DFT (PBEsol) run on Ga5Al3As8 [Amm2] finished: unit cell volume = 729.6 Å³, number of atoms in the cell = 32, volume per atom = 22.80 Å³
AM05 run on BaPdAs [P-6m2] finished: unit cell volume = 76.62 Å³, number of atoms in the cell = 3, volume per atom = 25.54 Å³
r2SCAN meta-GGA run on MnOsIrSn [F-43m] finished: volume of the conventional unit cell (Z = 4) = 245.6 Å³, volume per atom = 15.35 Å³
rev-vdW-DF2 run on yttrium orthoaluminate [Imma] finished: volume of the conventional unit cell = 205.2 Å³, number of formula units Z = 4
SOGGA run on BaIrPb [P4/nmm] finished: unit cell volume (6 atoms) = 167.3 Å³
DFT (PBEsol) run on Ru4Ge3Sn [R3] finished: unit cell volume (hexagonal axes) = 355.5 Å³, number of formula units Z = 3
r2SCAN meta-GGA run on ZnAl3AsSe4 [P1] finished: volume of the conventional unit cell (Z = 1) = 216.2 Å³
r2SCAN meta-GGA run on K2PdP2 [Cmcm] finished: conventional cell volume (20 atoms) = 527.8 Å³
rVV10 run on VInSbF6 [P3] finished: unit-cell volume = 149.0 Å³, number of formula units Z = 1
PET-OMat-S (machine-learned potential) run on PdAu3 [I4/mmm] finished: conventional cell volume = 137.6 Å³, number of formula units Z = 2
r2SCAN+SOC run on La3In2 [Immm] finished: conventional cell volume = 321.9 Å³, number of formula units Z = 2, volume per atom = 32.19 Å³
r2SCAN meta-GGA run on ScZr4N5 [I4/m] finished: unit-cell volume (20 atoms) = 238.2 Å³
DFT-LDA run on TiSi [Cmcm] finished: unit cell volume = 113.2 Å³, number of formula units Z = 4
DFT (PBEsol) run on α-cesium lead trichloride finished: volume of the conventional unit cell (5 atoms) = 176.4 Å³
PET-MAD-S 1.6+D3(BJ) (machine-learned potential) run on cubic rubidium magnesium fluoride finished: cell volume = 65.82 Å³, number of formula units Z = 1
DFT (PBEsol) run on Na2SrPbI6 [R3] finished: conventional cell volume (hexagonal axes, Z = 3) = 1218 Å³
DFT-LDA run on TiCrN2 [P4/mmm] finished: unit cell volume = 34.87 Å³, number of formula units Z = 1
r2SCAN+rVV10 run on Zr4AsN4Br2 [R-3m] finished: cell volume V (hexagonal axes) = 567.9 Å³, number of formula units Z = 3
PET-MAD-S 1.6 (machine-learned potential) run on LaCdSi2 [P-3m1] finished: cell volume V = 187.2 Å³, number of formula units Z = 2
DFT-LDA run on LiRuIn2 [Fm-3m] finished: unit cell volume = 256.2 Å³, number of atoms in the cell = 16
BEEF-vdW run on Sn2S3Te [P3m1] (remark: doubtful: it relaxed to a cell whose proportions differ from the given one's by over 8%) finished: cell volume = 168.1 Å³, number of atoms in the cell = 6
r2SCAN meta-GGA run on TiMoSi [Fmmm] finished: unit cell volume = 354.5 Å³, number of atoms in the cell = 24
r2SCAN+rVV10 run on Nb3S4 [P63/m] finished: volume of the conventional unit cell (Z = 2) = 269.6 Å³, volume per atom = 19.26 Å³
GFN1-xTB (tight binding) run on GeSi5 [P3m1] finished: cell volume V (Z = 2) = 268.0 Å³, volume per atom = 22.33 Å³
rev-vdW-DF2 run on Ta3V3Si2 [R32] finished: conventional cell volume (hexagonal axes, 24 atoms) = 355.4 Å³
SevenNet-0 (machine-learned potential) run on ilmenite-type calcium tin oxide finished: unit cell volume (hexagonal axes) = 415.7 Å³, number of formula units Z = 6
HSE06 hybrid DFT run on Ti3TeO8 [P2/c] finished: volume of the unit cell = 267.6 Å³, number of formula units Z = 2, volume per atom = 11.15 Å³
SCAN+rVV10 run on CdAu2Al [P4/mmm] finished: unit cell volume (4 atoms) = 67.17 Å³
MACE-MPA-0 (machine-learned potential) run on Sn7Ge [Cm] finished: unit cell volume = 543.1 Å³, number of formula units Z = 2
vdW-DF3-opt2 run on krypton dichloride [P42/mnm] finished: cell volume = 246.8 Å³, number of formula units Z = 2
SevenNet-0 (machine-learned potential) run on ordered In0.5Ga0.5N [P3m1] finished: unit cell volume (8 atoms) = 110.8 Å³
PET-MAD-S 1.6 (machine-learned potential) run on BaSrMg [Imma] finished: unit cell volume = 560.6 Å³, number of formula units Z = 4, volume per atom = 46.71 Å³